tetragonal Cd2SePo [I-42d] by HSE06 => unit cell volume 534.6 Å³, number of atoms in the cell 16, volume per atom 33.42 Å³
tetragonal Pt10RhIr [I4/mmm] by MACE-MPA-0 (machine-learned potential) => unit cell volume (Z = 2) 370.6 Å³
Sc2AuCd [P4/mmm] by SevenNet-l3i5 (machine-learned potential) => unit cell volume (Z = 1) 85.79 Å³, volume per atom 21.45 Å³
Cs2HgGeTe4 [C2/c] by r2SCAN+rVV10 => unit cell volume 2625 Å³, number of atoms in the cell 64, volume per atom 41.01 Å³
tetragonal Al2BeSiN4 [I-42m] by PBEsol => unit cell volume (Z = 2) 151.0 Å³, volume per atom 9.438 Å³
monoclinic Mn2CoNaO6 [Cm] by PBE => volume of the unit cell (40 atoms) 438.4 Å³
NaBiAsBr [R3m] by PBE+D3(BJ) => unit cell volume (hexagonal axes) 332.6 Å³, number of formula units Z 3
tetragonal Al4Zn3PdLa2 [P-4m2] by r²SCAN => unit cell volume 198.8 Å³, number of atoms in the cell 10
tetragonal Al2Ni2CoMo [I4/mmm] by PBEsol => unit cell volume (24 atoms) 286.6 Å³
zinc-blende GaSb by SevenNet-0+D3(BJ) (machine-learned potential) => unit cell volume 230.1 Å³, number of atoms in the cell 8
trigonal V2Ga2In2O11 [P321] by r2SCAN+rVV10 => unit-cell volume 214.4 Å³, number of formula units Z 1
hexagonal Zn3Pt2RhZr3 [P-62m] by r²SCAN => volume of the conventional unit cell (9 atoms) 153.8 Å³
orthorhombic AlGa2PAs2 [Imm2] by PBEsol => unit cell volume (Z = 2) 262.6 Å³
rhombohedral perovskite BiAlO3 by MACE-MPA-0 (machine-learned potential) => volume of the conventional unit cell (hexagonal axes, Z = 6) 348.5 Å³
tetragonal ordered Hf0.25Zr0.75TaN [I4mm] by r²SCAN => unit cell volume 345.0 Å³, number of atoms in the cell 24, volume per atom 14.37 Å³
TlGeIO6 [P312] by r²SCAN => unit-cell volume (Z = 1) 140.0 Å³
rhombohedral PtMnF6 [R-3] by PET-OMat-S (machine-learned potential) => volume of the conventional unit cell (hexagonal axes) 345.3 Å³, number of atoms in the cell 24, volume per atom 14.39 Å³
Ti9Al3C2N [P-3m1] by MACE-MPA-0 (machine-learned potential) => unit-cell volume (15 atoms) 213.9 Å³
orthorhombic Zr2P2Te [Immm] by PBEsol => cell volume 239.8 Å³, number of formula units Z 2
orthorhombic Al2MgSiC3 [Pbca] by r²SCAN => unit-cell volume 613.8 Å³, number of formula units Z 8
rhombohedral BiFeO3 [R3c] by MACE-MPA-0 (machine-learned potential) => volume of the conventional unit cell (hexagonal axes, Z = 6) 394.0 Å³
monoclinic Al2In4NSb5 [Pm] by PBEsol => volume of the unit cell (12 atoms) 346.0 Å³
AuInS2 [I-42d] by r²SCAN => unit cell volume (Z = 4) 386.7 Å³, volume per atom 24.17 Å³
monoclinic Cs5As3O10 [C2/c] by r2SCAN+rVV10 => volume of the unit cell (Z = 4) 1491 Å³, volume per atom 20.71 Å³